First-principles data

formula & symmetry & functional & result \\
\hline
RuSr3O6 & C2/m & PET-OMat-S (machine-learned potential) & unit cell volume 300.6 Å³; number of atoms in the cell 20; volume per atom 15.03 Å³ \\
V7Lu3SbSiO24 & P1 & HSE & unit cell volume (Z = 1) 414.4 Å³; volume per atom 11.51 Å³ \\
IrMgO4 & Cmmm & r²SCAN & volume of the conventional unit cell 129.7 Å³; number of atoms in the cell 12 \\
MgHg3SeTe3 & Cm & MACE-MPA-0 (machine-learned potential) & unit cell volume 554.6 Å³; number of atoms in the cell 16 \\
VK3S2Se2 & Cmm2 & r²SCAN & unit cell volume 947.3 Å³; number of atoms in the cell 16 \\
CuAgCo & P2/m & MACE-MPA-0 (machine-learned potential) & volume of the conventional unit cell 82.50 Å³; number of atoms in the cell 6 \\
ordered LiMg0.5Cd0.5As & P-4m2 & HSEsol & unit cell volume (6 atoms) 117.5 Å³; volume per atom 19.58 Å³ \\
CsCl-type AlIr & - & GGA-PBE & cell volume (Z = 1) 27.50 Å³ \\
MgLi2P & Pnma & GGA-PBEsol & unit-cell volume 264.7 Å³; number of formula units Z 4; volume per atom 16.54 Å³ \\
Sr6AgPt & R-3 & PET-OMat-S (machine-learned potential) & volume of the unit cell (hexagonal axes) 1083 Å³; number of atoms in the cell 24; volume per atom 45.14 Å³ \\
Cd3S2Se & P63mc & r²SCAN & unit cell volume 319.0 Å³; number of formula units Z 2 \\
rock-salt VN & Fm-3m & MACE-MPA-0 (a learned potential that was trained on PBE), at its own relaxed structure and not DFT's & unit-cell volume (Z = 4) 67.44 Å³ \\